V2P2O7 (space group C2/c) by a learned potential, quasi-harmonic to first order, at constant pressure, without any electrons' part, on a structure that the potential relaxed and DFT didn't -> C_p at 300 K (MLIP) 178 J/(mol K)
LiFeAsO4 (space group C2221) by a learned potential, quasi-harmonic to first order, at constant pressure, without any electrons' part, on a structure that the potential relaxed and DFT didn't -> C_p at 300 K (MLIP) 126.7 J/(mol K)